Calculated properties

- cubic LiF(100) deposited on hexagonal MoS₂(0001): r2SCAN+rVV10 with HSE06 band edges valence offset (film less substrate) -3.68 eV, conduction offset (film less substrate) 6.72 eV
- amorphous Si₀.₆₆Zr₀.₁₉La₀.₁₅O₁.₀₆₅N₀.₅₇₃: r2SCAN+rVV10 (remark: a learned potential made the glass; this method failed its lab check; its conductivities tend to be low) Allen-Feldman thermal conductivity (100 K) 0.367 W/(m K), Allen-Feldman thermal conductivity (150 K) 0.526 W/(m K), Allen-Feldman thermal conductivity (200 K) 0.643 W/(m K), Allen-Feldman thermal conductivity (250 K) 0.730 W/(m K), Allen-Feldman thermal conductivity (400 K) 0.884 W/(m K), Allen-Feldman thermal conductivity (500 K) 0.939 W/(m K)
- monoclinic Ta₂O₅(100) covered by cubic Nb(110), fit 2: r2SCAN+rVV10 with HSE06 band edges (remark: this method failed a lab check: a barrier's change between two metals on one substrate) electron barrier 0.290 eV, hole barrier 4.40 eV
- SnS2O8 (C2/m), at 1 GPa: G0W0+BSE binding energy of the lowest direct exciton 1.204 eV, refractive index at 589 nm with excitons 1.705
- monoclinic CaYIr (C2/m, #12): r²SCAN colour CIELAB (L*) 74, colour CIELAB (a*) 4, colour CIELAB (b*) 0.00, colour CIELAB (C*) 4
- orthorhombic SrMn₃(AsO₄)₃ (Imma, #74): r2SCAN+U hole mass (along c) 2.9 m_e, hole mass (along a) 6.1 m_e
- triclinic ZnSb₄(NH₃)₆S₇ (P-1, #2): r2SCAN+rVV10 shear modulus 9.0 GPa, Young's modulus 23.4 GPa, Poisson ratio 0.30, density 2.95 g/cm³, hydrostatic bulk modulus 19.4 GPa, universal anisotropy index 0.42
- MnGa2Cl8 (Pc): r2SCAN+U+rVV10 bulk modulus 15 GPa
- GaAl3O6 (R-3), Al 2p3/2 core level: HSE06 binding energy from the valence band top 70.90 eV
- ScHfMo4 (F-43m), at 2.5 GPa: PET-OMat-S (machine-learned potential) (remark: without LO-TO splitting) top optical phonon 333 cm⁻¹
- tetragonal La₂AuO₄ (I4/mmm, #139): r²SCAN calculated band gap 0.00 eV
- monoclinic HoTaO₄ (C2/c, #15), O vacancy, site 8f at 0.24 0.47 0.21, in the growth that favours it most: r2SCAN with HSE06 band edges formation energy with Fermi level at valence band top (charge +2) -5.59 eV, formation energy with Fermi level at valence band top (charge +1) -2.10 eV, formation energy with Fermi level at valence band top (charge 0) 1.75 eV, formation energy with Fermi level at valence band top (charge -1) 6.86 eV, formation energy with Fermi level at valence band top (charge -2) 12.47 eV